Computed values

- SrAsH [P21/m, No. 11]: PBEsol0+SOC cell volume V (6 atoms) 129.4 Å³